Calculated properties

SrMgTe₂O₆ [#62]
functional: DFT-r2SCAN
unit cell volume (40 atoms): 592.0 Å³